At the DFT (r2SCAN) level, Bi7Ti4TaO21 (C2) shows a ΔE(VB1–VB2) of 0.00 eV. At the r²SCAN+rVV10 level, WTe2 (P-6m2) shows an atomic volume of 26 Å3/atom.